First-principles data

Cd1 Mn5 Se6 (C2/m) was studied in LAK (remark: not the ground state), where its calculated band-gap energy equals 0.25 eV.